We ran r2SCAN+rVV10 on CuGaTeSe in I212121 and found that its elastic tensor component C$_{11}$ is 89.6 GPa, its elastic tensor component C$_{12}$ is 51.9 GPa, its elastic tensor component C$_{13}$ is 51.3 GPa, its elastic tensor component C$_{22}$ is 88.5 GPa, its elastic tensor component C$_{23}$ is 52.1 GPa and its elastic tensor component C$_{33}$ is 88.4 GPa. We ran PBEsol on Sr3Ga3Ge2SbO14 in P321 and found that its G$_H$ is 42.29 GPa, its VRH-averaged elastic modulus E is 111.5 GPa, its stiffness matrix element C11 is 143.9 GPa, its stiffness matrix element C12 is 73.58 GPa and its stiffness matrix element C13 is 74.09 GPa. We ran r²SCAN on the (10$\bar{1}$) surface plane of molybdenum manganese phosphide MoMn$_2$P$_{12}$ in C2/c, no. 15 (terminated by P over 3 P) and found that its outward relaxation of surface P atoms relative to the slab center is 0.12 Å. When BaNi2P4 in I4/mmm is calculated with r²SCAN, the ε$_2$^inter(0.5 eV) is 24, the ε$_2$^inter(0.75 eV) is 14, the ε$_2$^inter(1 eV) is 8.9, the ε$_2$^inter(1.25 eV) is 6.6, the ε$_2$^inter(1.5 eV) is 15 and the ε$_2$^inter(2 eV) is 12. When electrons in the conduction band of Ag₂CuPTe₄ in #82 is calculated with HSE06+SOC, the thermoelectric power (TEP) at 600 K with doping of 1e+18 per cubic centimetre is -221 μV/K, the thermoelectric power (TEP) at 600 K with doping of 1e+19 per cubic centimetre is -331 μV/K, the thermoelectric power (TEP) at 600 K with doping of 1e+20 per cubic centimetre is -163 μV/K and the thermoelectric power (TEP) at 600 K with doping of 1e+21 per cubic centimetre is -67 μV/K. We ran r²SCAN on the tungsten molybdenum boride WMoB$_2$ in I4$_1$md, no. 109 and found that its elastic tensor component C$_{11}$ is 589 GPa, its elastic tensor component C$_{12}$ is 224 GPa, its elastic tensor component C$_{13}$ is 218 GPa, its elastic tensor component C$_{33}$ is 597 GPa, its elastic tensor component C$_{44}$ is 236 GPa and its elastic tensor component C$_{66}$ is 265 GPa. We ran PET-MAD-S 1.6 (machine-learned potential) on the thallium silver selenide TlAgSe in P4/nmm, no. 129 and found that its frequency of the lowest Γ-point optical mode (negative values denote imaginary frequencies) is 27.01 cm⁻¹. We ran SCAN+rVV10 on a neutral Au-on-Bi antisite (Au$_\text{Bi}$) in palladium gold bismuth antimonide Pd$_3$AuBi$_2$Sb$_6$ in R$\bar{3}$, no. 148 (48 atoms per supercell, pure elements as reference) (remark: doubtful: it includes the strain energy of another functional's geometry) and found that its E$_{form}$ is 0.89 eV. When the tungsten molybdenum silicide WMoSi$_4$ in C2/m, no. 12 is calculated with r²SCAN, the optical absorption per unit volume of a small spherical particle in water between 400 and 700 nm is 3.1 μm²/μm³ and the optical absorption per unit volume of a small spherical particle in water between 700 and 1350 nm is 1.3 μm²/μm³. We ran r²SCAN on intermetallic CaAg in Cmcm, no. 63 (remark: metallic, and in good metals electrons carry most of the heat) and found that its Wiedemann–Franz estimate of κ$_e$ at T = 300 K is 67 W/m·K, its Pugh's ratio B/G is 2.61, its speed of sound (longitudinal) is 3.56 km/s, its transverse wave speed c$_T$ is 1.79 km/s, its average sound velocity is 2.01 km/s, its T$_D$ is 200 K and its glass limit of κ$_{lat}$ is 0.44 W/m·K. When Rb$_2$HPO$_4$·2H$_2$O in P2$_1$/c, no. 14 is calculated with r²SCAN, the elastic tensor component C$_{44}$ is 11.8 GPa, the elastic tensor component C$_{55}$ is 17.9 GPa, the elastic tensor component C$_{66}$ is 3.9 GPa, the elastic tensor component C$_{15}$ is 9.5 GPa, the elastic tensor component C$_{25}$ is -3.1 GPa and the elastic tensor component C$_{35}$ is 8.6 GPa. We ran r²SCAN on Fr2CaH4 in I4/mmm and found that its formation energy from the elements is -0.41 eV/atom. We ran r2SCAN+rVV10 on Rb$_2$HfI$_5$Br in I4mm, no. 107 and found that its effective mass of holes in the a–b plane is 1.3 m0 and its hole effective mass along the c axis is 0.70 m0. When the cobalt titanium oxide Co$_3$TiO$_8$ in P6$_3$mc, no. 186 is calculated with HSE06, the largest unsigned sphere-projected magnetic moment among cobalt sites is 1.00 Bohr magnetons and the largest unsigned sphere-projected magnetic moment among oxygen sites is 0.14 Bohr magnetons. We ran strained cells' stresses (r2SCAN+rVV10) on ZnIn2SnP4 in I-42m and found that its input longitudinal modulus for the AMSET calculation is 123 GPa. When MgPdTeO$_6$ in P$\bar{3}$1c, no. 163 (T/K = 600) is calculated with r²SCAN, the frequency ω at which the normalized cumulative κ$_L$ reaches 50% is 103 cm⁻¹ and the frequency ω at which the normalized cumulative κ$_L$ reaches 90% is 181 cm⁻¹. When the zirconium nitride Zr$_4$N$_5$ in C2/m, no. 12 is calculated with N12, the electronic DOS in a window of about ±0.2 eV centered on the Fermi energy is 0.215 states/eV per atom. When the potassium sodium lead chloride KNaPbCl$_6$ in P$\bar{3}$1c, no. 163 is calculated with r2SCAN+rVV10, the average QTAIM charge of K is 0.88 e, the average QTAIM charge of Na is 0.88 e, the average QTAIM charge of Pb is 1.78 e and the average QTAIM charge of Cl is -0.59 e. When Mo$_2$Si$_3$C$_5$ in R3m, no. 160 (-1.5% strain along [0001], no Poisson relaxation) is calculated with r²SCAN, the frequency of the lowest Γ-point optical mode (negative values denote imaginary frequencies) is 77.81 cm⁻¹. We ran r2SCAN with HSE06 band edges on substitutional Cl on the O site (Cl$_\text{O}$) in Zr$_3$O$_3$N$_2$ in Cm, no. 8 (2a position with (x, y, z) = (0.9, 0, 0.55)) and found that its ZPL position for hole capture by a center of charge 0 is 3.33 eV, its relaxation energy for hole capture in charge state 0 is 0.88 eV, its free-to-bound emission peak (radiative hole capture, initial q = 0) is 2.45 eV and its full width at half maximum of the emission band at 300 K for hole capture at charge 0 is 0.57 eV. When intermetallic Sc$_2$MnNiGa$_4$ in Amm2, no. 38 is calculated with r²SCAN, the magnetic moment is 0.00 μB/atom. When Ba$_3$Se$_2$S in P$\bar{3}$m1, no. 164 (T/K = 600) is calculated with r2SCAN+rVV10, the Λ$_{median}$ of heat-carrying phonons is 15 nm, the median velocity of the phonons responsible for heat conduction is 1.8 km/s and the median relaxation time τ of the heat carriers is 8.1 ps. When Ni on Cu's site in BaCuSeF in P4/nmm is calculated with r2SCAN with HSE06 band edges, the number of unpaired electrons in the +1 charge state is 2, the number of unpaired electrons in the 0 charge state is 1 and the number of unpaired electrons in the -1 charge state is 0.00. When the chromium selenide CrSe$_2$ in P$\bar{3}$m1, no. 164 is calculated with r2SCAN+rVV10, the Cr magnetic moment is 2.65 Bohr magnetons and the Se magnetic moment is -0.21 Bohr magnetons. When Hg(PF$_6$)Br in P1, no. 1 is calculated with r2SCAN+SOC, the E$_g$ (r2SCAN+SOC) is 2.32 eV. When Na$_4$TeO$_5$ in P$\bar{1}$, no. 2 is calculated with r²SCAN, the highest polar longitudinal optical phonon frequency is 706 cm⁻¹. We ran r²SCAN on substitutional Mo on the Mn site (Mo$_\text{Mn}$) in intermetallic MnAu$_7$ in C2/m, no. 12 (site fraction 1/4) and found that its electronic DOS in a window of about ±0.4 eV centered on the Fermi energy is 0.312 states/eV per atom, its spin polarization near E$_F$ is 1.88 %, its total magnetization of the cell is 16.34 Bohr magnetons and its maximum local spin moment is 4.433 Bohr magnetons. When the V 2p core level of MoPt2-type VPt$_2$ (reference: vanadium, in space group 229) is calculated with r²SCAN, the binding energy relative to the Fermi level is 512.41 eV, the shift in binding energy is 0.31 eV, the initial-state contribution to the core-level shift is 0.83 eV and the final-state contribution to the core-level shift is -0.52 eV. When the sodium lanthanum praseodymium sulfide Na$_2$LaPrS$_4$ in P2/m, no. 10 is calculated with r2SCAN+rVV10 shifted to the HSE06 gap, the refractive index at 589 nm normal to the bc plane is 2.27, the index of refraction along c at a wavelength of 589 nm is 2.41 and the refractive index n$_b$ at 589 nm is 2.41. When Sr$_2$SeBr$_2$ in R$\bar{3}$m, no. 166 is calculated with r2SCAN+rVV10, the formation energy from the elements is -2.37 eV/atom. We ran r²SCAN on intermetallic GdY$_3$Ag$_4$ in P4/mmm, no. 123 and found that its density of states at the Fermi level is 0.56 per eV per atom. We ran r²SCAN on Al$_6$N$_4$PAs in P3m1, no. 156 (lattice fixed to that of Ga$_6$N$_4$PAs) (remark: doubtful: the result may have an error that comes from the set-up or the analysis) and found that its mean distance between the Al site and its first-shell neighbors is 2.070 Å.